Hf3RhCo2Al3 (space group P-62m); r2SCAN meta-GGA; elastic constant C33 177.9 GPa; elastic constant C44 101.7 GPa; Poisson's ratio (Hill average) 0.338; longitudinal speed of sound in a polycrystal 4.973 km/s; transverse speed of sound in a polycrystal 2.458 km/s; elastic Debye temperature 327.7 K